With r2SCAN+U+rVV10 shifted to the HSE06 gap, we obtain for MnF5 in P21, #4 an index of refraction at 12° to the a-axis for a wavelength of 589 nm of 2.12, a refractive index at 589 nm at 18° to the c axis of 2.25 and an index of refraction for b-polarized light (589 nm) of 2.64.
Calculations on KPuSnS3 in P21/m, #11 with r2SCAN+rVV10 shifted to the HSE06 gap yield an index of refraction at 29° to the a-axis for a wavelength of 589 nm of 2.34, an index of refraction for b-polarized light (589 nm) of 2.69 and a refractive index at 589 nm at 46° to the c axis of 2.84.
With r2SCAN shifted to the HSE06 gap + SOC, we obtain for NaBi3O4Cl2 in Amm2, #38 a refractive index along the a axis at 589 nm of 2.33, an index of refraction for b-polarized light (589 nm) of 2.34 and a nc(589 nm) of 2.16.
Calculations on monoclinic Ni3(AsO4)2 with r2SCAN+U shifted to the HSE06 gap yield an index of refraction at 32° to the a-axis for a wavelength of 589 nm of 1.91, a refractive index at 589 nm at 29° to the c axis of 1.96 and an index of refraction for b-polarized light (589 nm) of 1.97.